First-principles data

When IrNi4Ag (P3m1) is calculated with PBEsol+DMFT, the electronic heat capacity coefficient γ is 79.02 mJ/(mol K²).
We ran DFT (r2SCAN) on hexagonal BaNi₃Al₂ (P6/mmm, no. 191) and found that its energy above hull is 217 meV/atom, its cohesive energy is 4.13 eV/atom, its states at Fermi level is 0.37 per eV per atom, its unenhanced Sommerfeld coefficient is 5.22 mJ/(mol K²) and its density is 6.12 g/cm³.
We ran DFT (r2SCAN) on Y2RuPt3Ga4 (P-4m2) and found that its energy above hull is 26 meV/atom, its cohesive energy is 5.23 eV/atom, its states at Fermi level is 0.43 per eV per atom, its unenhanced Sommerfeld coefficient is 10.2 mJ/(mol K²), its density is 10.4 g/cm³ and its formation energy with spin-orbit coupling is -0.930 eV/atom.
We ran r2SCAN+rVV10 on monoclinic Tl₄N₂Br₅ (C2/m, no. 12) and found that its energy above hull is 65 meV/atom, its cohesive energy is 3.07 eV/atom, its states at Fermi level is 0.29 per eV per atom, its unenhanced Sommerfeld coefficient is 7.6 mJ/(mol K²), its density is 6.43 g/cm³ and its formation energy with spin-orbit coupling is -0.608 eV/atom.
When tetragonal Ba₄Pd₂Au (I4̄2d, no. 122) is calculated with DFT (r2SCAN), the energy above hull is 13 meV/atom, the cohesive energy is 3.40 eV/atom, the states at Fermi level is 0.61 per eV per atom, the unenhanced Sommerfeld coefficient is 10.01 mJ/(mol K²), the density is 6.57 g/cm³ and the formation energy with spin-orbit coupling is -0.571 eV/atom.
We ran r2SCAN+U on Mn8O13F3 (P1) and found that its energy above hull is 63 meV/atom, its states at Fermi level is 0.10 per eV per atom, its unenhanced Sommerfeld coefficient is 5.5 mJ/(mol K²) and its density is 4.98 g/cm³.
We ran DFT (r2SCAN) on hexagonal AcHS (P6₃/mmc, no. 194) and found that its vibrational entropy (50 K) is 9.3 J/(mol K), its vibrational entropy (100 K) is 27.3 J/(mol K), its vibrational entropy (200 K) is 55.8 J/(mol K), its vibrational entropy (298 K) is 75.9 J/(mol K), its vibrational entropy (600 K) is 117.9 J/(mol K) and its vibrational entropy (1000 K) is 153.0 J/(mol K).
When Ba6Ru3O14 (P3) is calculated with DFT (r2SCAN), the vibrational entropy (50 K) is 90 J/(mol K), the vibrational entropy (100 K) is 239 J/(mol K), the vibrational entropy (200 K) is 483 J/(mol K), the vibrational entropy (298 K) is 662 J/(mol K), the vibrational entropy (600 K) is 1026 J/(mol K) and the vibrational entropy (1000 K) is 1309 J/(mol K).